With DFT (r2SCAN), we obtain for the (100) face of C15 HfW2 (Fd-3m) a surface energy γ of 3.48 J/m².
With MS-PBEl, we obtain for the (110) face of Al2SiSe (I-42d) (10.1 Å film) (remark: doubtful: it includes the strain energy of another functional's geometry) a surface energy γ of 0.72 J/m².
Calculations on the (11-20) face of AgInSe2 (R-3m) (9.9 Å film) with PET-OMat-S (machine-learned potential) yield a surface energy γ of 0.44 J/m².
Calculations on the (010) face of Ta3Ru4Cu (Pmmm) with DFT (r2SCAN) yield a surface energy γ of 2.65 J/m².
With SCAN+rVV10, we obtain for the (001) face of Ni3Al (Pmmn) (8.6 Å film) (remark: doubtful: it includes the strain energy of another functional's geometry) a surface energy γ of 2.41 J/m².
Calculations on the (010) face of KCuHfS3 (Cmcm) with DFT (r2SCAN) yield a surface energy γ of 0.33 J/m².
Calculations on the (0001) face of PuNi3-type YIr3 (top layer a half-occupied layer of Ir, then Y) with DFT (r2SCAN) yield a surface energy γ of 2.18 J/m².
Calculations on the (201) surface of PtTe (P42/m) with r2SCAN+rVV10 yield a surface energy γ of 0.99 J/m².
With DFT (r2SCAN), we obtain for the (100) face of Fe7Co (Im-3m) a surface energy γ of 2.54 J/m².
With r2SCAN+rVV10, we obtain for the (010) face of LiBa3BiTe2 (Cmce) a surface energy γ of 0.43 J/m².
Calculations on the (20-21) surface of hexagonal Li2O2 (P63/mmc) with r2SCAN+rVV10 (remark: may be polar) yield a surface energy γ of 1.11 J/m².
With DFT (r2SCAN), we obtain for the (411) surface of Ca4Al6O12S (I-43m) (remark: may be polar) a surface energy γ of 1.57 J/m².